Simulation summary

Fe3Co (space group P4/mmm)
functional: r²SCAN+DMFT at 600 K with a fixed double counting
relative change in ρ at one-tenth of the assumed scattering rate: 11 %
thermoelectric power factor S²σ of the paramagnetic phase at 600 K from DMFT: 0.0 μW/(cm K²)
paramagnetic-state electron thermal conductivity at 600 K from dynamical mean-field theory: 20.6 W m⁻¹ K⁻¹